Calculated properties

| Crystal | Space group | Method | Monolayer thickness excluding van der Waals radii [Å] | Bulk layer spacing d [Å] | Shortest interlayer contact [Å] |
|---|---|---|---|---|---|
| RbPCl4 | C2/m | r²SCAN+rVV10 | 8.13 | 10.90 | 3.63 |
| BaCa3Ni2 | C2/m | r²SCAN+rVV10 | 4.72 | 7.38 | 4.07 |
| Cu2TcBr6 | R-3 | r²SCAN+rVV10 | 2.99 | 6.09 | 3.80 |